Q: What does r2SCAN give for MgNi2Zn in P4/mmm, No. 123?
A: The states at the Fermi level is 0.27 per eV per atom.

Task: estimate the HSE06 result for NiHfF6 in Fm-3m.
Answer: sizes of the largest moments within atomic spheres (Ni) 1.78 μB